Computed values

We ran r2SCAN meta-GGA on monoclinic NaBa2Cu3S5 (C2/m) and found that its electron DOS effective mass is 3.2 m₀, its N_c at 300 K is 1.4e+20 cm^-3, its energy offset of the second conduction band from the first is 0.09 eV, its m_h is 1.7 m₀, its m_h* (DOS) is 3.4 m₀ and its hole effective density of states (Nv) at 300 K is 1.6e+20 cm^-3.

We ran r2SCAN meta-GGA on NaCaAlF6 (P321) and found that its electron DOS effective mass is 0.58 m₀, its N_c at 300 K is 1.1e+19 cm^-3, its energy offset of the second conduction band from the first is 1.74 eV, its m_h* (DOS) is 33 m₀, its hole effective density of states (Nv) at 300 K is 4.8e+21 cm^-3 and its energy offset between the first and second valence bands is 0.00 eV.